Task: estimate the HSEsol result for Au2Ga2Te3Se in C2.
Answer: magnetic moment 0.0 μB/atom

Task: estimate the MACE-MPA-0+D3(BJ) (machine-learned potential) result for KCN in R3m (5 GPa).
Answer: volume 16 Å³/atom

Task: estimate the r²SCAN+rVV10 result for a Rb2PtCl6(100)/RbCaF3(100) stack.
Answer: work of separation 0.258 J/m², shortest distance across 2.79 Å and interface dipole 0.0880 eV

Task: estimate the r²SCAN+rVV10 and HSE06 result for KCuUSe3 (potassium copper uranium selenide) in Cmcm.
Answer: highest polar longitudinal frequency 224 cm-1

Task: estimate the MS2 result for V2Ru4GaSi (vanadium ruthenium gallium silicide) in P42/mmc.
Answer: density of states within about 0.4 eV of the Fermi level 0.497 states/eV per atom, spin polarisation near the Fermi level 26.99 % and largest spin moment on one atom 0.408 μB

Task: estimate the r²SCAN+rVV10 result for C7H5N3O in P21/c.
Answer: distance to the next valence band 0.00 eV

Task: estimate the r²SCAN's bands fitted to HSE06's (with spin-orbit coupling) result for ZnPtO3 (zinc platinum oxide) in R-3.
Answer: band gap of the bands used, in HSE06 with spin-orbit coupling 3.35 eV

Q: What does r²SCAN give for the Lu3Si5/6H-SiC(0001) interface?
A: The interface energy is 1.31 J/m².

Q: What does r²SCAN give for Y2Ni6B (yttrium nickel boride) in R-3m?
A: The electrons per atom (filled shells, Y 4d) is 2.4, the band centre from the Fermi level (filled shells, Y 4d) is -3.19 eV, the electrons per atom (filled shells, Ni 3d) is 8.9, the band centre from the Fermi level (filled shells, Ni 3d) is -2.24 eV, the electrons per atom (filled shells, B 2p) is 2.9 and the band centre from the Fermi level (filled shells, B 2p) is -4.36 eV.

Task: estimate the HSE result for Mg2Zn2NiO5 (magnesium zinc nickel oxide) in R-3m.
Answer: magnetic moment 0.0 μB/atom

Task: estimate the r²SCAN result for CaCoGe2 (calcium cobalt germanide) in Cmcm.
Answer: elastic constant (C44) 42.6 GPa, elastic constant (C55) 78.6 GPa and elastic constant (C66) 31.5 GPa

Q: What does GGA-PBEsol give for TiRhPtIn in I-4m2 (on the lattice of ScRhPtIn)?
A: The resistivity from phonons at 300 K (in the basal plane) is 157.0 μΩ cm, the resistivity from phonons at 300 K (along c) is 57.17 μΩ cm, the electron-phonon coupling constant λ is 0.487 and the electrons' mean free path at 300 K is 3.017 nm.

Task: estimate the HSE result for the Y-Zr-Ni compound YZr2Ni in P4mm.
Answer: lowest optical phonon at the zone centre (negative if imaginary) 73.37 cm⁻¹

Q: What does r²SCAN give for the Cu-Ga compound Cu5Ga6 in Immm?
A: The electrons per atom (filled shells, Cu 3d) is 9.7, the band centre from the Fermi level (filled shells, Cu 3d) is -4.06 eV, the electrons per atom (filled shells, Ga 4s) is 1.2, the band centre from the Fermi level (filled shells, Ga 4s) is -7.02 eV, the electrons per atom (filled shells, Ga 4p) is 2.4 and the band centre from the Fermi level (filled shells, Ga 4p) is -4.58 eV.

Task: estimate the r²SCAN+rVV10 result for Pmmn TaNi3(001) on R-3m Sb(0001).
Answer: work of separation 2.37 J/m², shortest distance across 2.42 Å and contact potential 0.695 eV

Q: What does r²SCAN give for the Y-Sc-Pt compound YScPt2 in P21/m?
A: The mean Bader basin volume (Y) is 14.7 Å³, the mean Bader basin volume (Sc) is 10.3 Å³ and the mean Bader basin volume (Pt) is 27.2 Å³.

Q: What does r²SCAN give for BaCa(SO4)2 in P-3m1?
A: The r2SCAN gap without the coupling is 6.00 eV.

Task: estimate the r²SCAN result for Sr3Ta2O8 (strontium tantalum oxide) in C2/c (for T = 300 K).
Answer: lattice thermal conductivity (a) 4.1 W/(m K), lattice thermal conductivity (b) 3.6 W/(m K) and lattice thermal conductivity (c) 4.5 W/(m K)

Task: estimate the r²SCAN result for Ba3Ga3TaSi2O14 in P321 (at 600 K).
Answer: lattice thermal conductivity within one 100 nm grain (a) 1.3 W/(m K), lattice thermal conductivity within one 100 nm grain (b) 1.3 W/(m K) and lattice thermal conductivity within one 100 nm grain (c) 1.7 W/(m K)

Q: What does r²SCAN+U+rVV10 give for C3H9F6N3O2V2 in P2221?
A: The mean spins with what they induce (V) is 1 μB.

Q: What does r²SCAN with HSE06 band edges give for substitutional Li on the Sr site (Li_{Sr}) in Sr6Sc2Al4O15 (strontium scandium aluminum oxide) in C2 (direct coordinates 0.17 0.53 0.5, Wyckoff symbol 4c)?
A: The transition level above valence band (0/-1) is 1.32 eV and the transition level below conduction band (0/-1) is 4.45 eV.

Task: estimate the HSE06 + SOC result for free carriers (electrons) in Ba2GaSbO in P21/m.
Answer: Seebeck coefficient at 300 K (doping 1e+18 per cm³) -334 μV/K, Seebeck coefficient at 300 K (doping 1e+19 per cm³) -155 μV/K and Seebeck coefficient at 300 K (doping 1e+20 per cm³) -54 μV/K

Q: What does r²SCAN+U give for Cu2NiTi3(PO4)6 in P1?
A: The energy above hull is 41 meV/atom and the density is 3.46 g/cm³.

Task: estimate the r²SCAN+rVV10 result for Mg3Se2S in P-3m1.
Answer: formation energy -1.5 eV/atom

Task: estimate the r²SCAN result for CuTi2Se4 in C2/m.
Answer: plasma frequency 2.10 eV, rms Fermi velocity 2.48 ×10⁵ m/s, resistivity times mean free path 29.9 ×10⁻¹⁶ Ω m², lowest plasma frequency 0.71 eV, highest plasma frequency 2.70 eV and resistivity times mean free path along best axis 18.7 ×10⁻¹⁶ Ω m²

Q: What does r²SCAN give for the Ni-Rh-Zn-Sn compound NiRh4Zn2Sn in P4/mmm?
A: The resistivity times mean free path along worst axis is 27.4 ×10⁻¹⁶ Ω m² and the spin polarisation of current is 51 %.

Task: estimate the r²SCAN+rVV10 result for Cs3AlS3 (cesium aluminum sulfide) in P21/c.
Answer: calculated least direct gap 3.65 eV

Task: estimate the LC-ωPBE result for InTaO4 (indium tantalum oxide) in Cmmm.
Answer: calculated widest gap near the Fermi level 9.792 eV and calculated gap between filled and empty levels 9.792 eV

Task: estimate the r²SCAN+rVV10 result for a RuAl(110)/MgAl2O4(110) stack (remark: this method failed a lab check: work of separation).
Answer: work of separation 1.35 J/m²

Task: estimate the HSE result for CsK2BiF6 (cesium potassium bismuth fluoride) in R3 (at the lattice parameters of CsRb2BiF6).
Answer: mean distance to the nearest neighbour 2.441 Å and mean distance from the K site to its 6 nearest neighbours 2.774 Å

Task: estimate the r²SCAN result for the Pt-Ni-Al compound Pt2NiAl3 in R3m (+1% biaxial strain parallel to (11-20)).
Answer: lowest optical phonon at the zone centre (negative if imaginary) 73.85 cm⁻¹

Task: estimate the r²SCAN result for wurtz-stannite Cu2FeSiS4.
Answer: compliances at 0 K (S11) 9.89 1/TPa, compliances at 0 K (S22) 10.6 1/TPa, compliances at 0 K (S33) 7.51 1/TPa, compliances at 0 K (S12) -3.90 1/TPa, compliances at 0 K (S13) -1.92 1/TPa and compliances at 0 K (S23) -2.16 1/TPa